Q: What does r2SCAN give for Hf3InP (Cmcm)?
A: The Hf 5d electron count per atom (filled states) is 3.1, the barycentre of the filled part of the Hf 5d band referenced to the Fermi energy is -2.24 eV, the In 5s electron count per atom (filled states) is 1.1, the barycentre of the filled part of the In 5s band referenced to the Fermi energy is -6.18 eV, the In 5p electron count per atom (filled states) is 2.5 and the barycentre of the filled part of the In 5p band referenced to the Fermi energy is -2.40 eV.

Task: estimate the r2SCAN result for ordered Mg1.5Zn1.5Au (Cmcm, orthorhombic).
Answer: Au 5d electron count per atom (filled states) 9.8, barycentre of the filled part of the Au 5d band referenced to the Fermi energy -5.20 eV, Zn 3d electron count per atom (filled states) 10 and barycentre of the filled part of the Zn 3d band referenced to the Fermi energy -7.61 eV

Task: estimate the r2SCAN result for CoYZn (Amm2, orthorhombic).
Answer: Y 4d electron count per atom (filled states) 2.5, barycentre of the filled part of the Y 4d band referenced to the Fermi energy -2.04 eV, Co 3d electron count per atom (filled states) 7.9, barycentre of the filled part of the Co 3d band referenced to the Fermi energy -1.99 eV, Zn 3d electron count per atom (filled states) 9.9 and barycentre of the filled part of the Zn 3d band referenced to the Fermi energy -7.18 eV

Q: What does r2SCAN give for Cs3Ge9H6N2 (P21/c, monoclinic)?
A: The N 2p electron count per atom (filled states) is 4.4, the occupied N 2p band centre relative to the VBM is -6.29 eV, the H 1s electron count per atom (filled states) is 0.5 and the occupied H 1s band centre relative to the VBM is -8.10 eV.

Task: estimate the r2SCAN result for Hf2InRh (P4/mmm, tetragonal).
Answer: In 5p electron count per atom (filled states) 2.4 and barycentre of the filled part of the In 5p band referenced to the Fermi energy -3.04 eV

Q: What does r2SCAN give for AgBiO7P2 (P21/c, monoclinic)?
A: The Ag 4d electron count per atom (filled states) is 9.9, the occupied Ag 4d band centre relative to the VBM is -0.96 eV, the Bi 6s electron count per atom (filled states) is 1.9, the occupied Bi 6s band centre relative to the VBM is -8.75 eV, the Bi 6p electron count per atom (filled states) is 1.2 and the occupied Bi 6p band centre relative to the VBM is -5.46 eV.

Task: estimate the r2SCAN result for Ag5Au5Mg (P-1, triclinic).
Answer: Ag 4d electron count per atom (filled states) 9.9, barycentre of the filled part of the Ag 4d band referenced to the Fermi energy -4.66 eV, Au 5d electron count per atom (filled states) 9.8 and barycentre of the filled part of the Au 5d band referenced to the Fermi energy -4.38 eV

Q: What does r2SCAN give for Ge2RuSc2 (P4/mbm, tetragonal)?
A: The Ge 4p electron count per atom (filled states) is 3.1 and the barycentre of the filled part of the Ge 4p band referenced to the Fermi energy is -3.20 eV.

Task: estimate the r2SCAN result for BrO4Yb3 (Cmcm, orthorhombic).
Answer: Yb 5d electron count per atom (filled states) 1.2, occupied Yb 5d band centre relative to the VBM -2.93 eV, Yb 4f electron count per atom (filled states) 13, occupied Yb 4f band centre relative to the VBM -1.56 eV, O 2p electron count per atom (filled states) 4.9 and occupied O 2p band centre relative to the VBM -2.34 eV

Q: What does r2SCAN+rVV10 give for La5S12Zr2 (C2/m, monoclinic)?
A: The La 5d electron count per atom (filled states) is 1.7, the La 4f electron count per atom (filled states) is 0.2, the barycentre of the filled part of the La 4f band referenced to the Fermi energy is -0.98 eV, the Zr 4d electron count per atom (filled states) is 2.6, the S 3p electron count per atom (filled states) is 4.7 and the barycentre of the filled part of the S 3p band referenced to the Fermi energy is -1.57 eV.

Q: What does r2SCAN+rVV10 give for CdCl3H4N (Pnma, orthorhombic)?
A: The Cl 3p electron count per atom (filled states) is 5.7 and the occupied Cl 3p band centre relative to the VBM is -1.12 eV.

Task: estimate the r2SCAN result for Sr2GaIrO6 (P21/c).
Answer: Ga 4s electron count per atom (filled states) 0.4, occupied Ga 4s band centre relative to the VBM -8.08 eV, Ga 4p electron count per atom (filled states) 0.7, occupied Ga 4p band centre relative to the VBM -5.63 eV, Ir 5d electron count per atom (filled states) 6.4 and occupied Ir 5d band centre relative to the VBM -4.66 eV

Q: What does r2SCAN give for Mg2Ag4In3 (R-3m)?
A: The Ag 4d electron count per atom (filled states) is 9.8, the barycentre of the filled part of the Ag 4d band referenced to the Fermi energy is -5.62 eV, the In 5s electron count per atom (filled states) is 1.3, the barycentre of the filled part of the In 5s band referenced to the Fermi energy is -6.02 eV, the In 5p electron count per atom (filled states) is 2.8 and the barycentre of the filled part of the In 5p band referenced to the Fermi energy is -3.06 eV.

Q: What does r2SCAN+rVV10 give for Cu2HgSe2SnTe2 (C2, monoclinic)?
A: The Sn 5p electron count per atom (filled states) is 2.1, the Te 5s electron count per atom (filled states) is 1.8, the barycentre of the filled part of the Te 5s band referenced to the Fermi energy is -11.84 eV, the Te 5p electron count per atom (filled states) is 4.6, the barycentre of the filled part of the Te 5p band referenced to the Fermi energy is -3.25 eV and the Se 4p electron count per atom (filled states) is 4.7.

Q: What does r2SCAN give for Au2BaP4 (Fddd, orthorhombic)?
A: The Ba 5p electron count per atom (filled states) is 6.0, the occupied Ba 5p band centre relative to the VBM is -14.11 eV, the Au 5d electron count per atom (filled states) is 9.6, the occupied Au 5d band centre relative to the VBM is -4.83 eV, the P 3p electron count per atom (filled states) is 3.7 and the occupied P 3p band centre relative to the VBM is -3.96 eV.

Task: estimate the r2SCAN+rVV10 result for OSbSe (C2, monoclinic).
Answer: Se 4p electron count per atom (filled states) 4.2 and occupied Se 4p band centre relative to the VBM -3.10 eV